Computed values

## Zr3NbN4 [Pmm2]
DFT-r2SCAN results
bulk resistivity at room temperature: 29.1 micro-ohm cm

## orthorhombic Sr3In5 [#63]
DFT-r2SCAN results
bulk resistivity at room temperature: 43.0 micro-ohm cm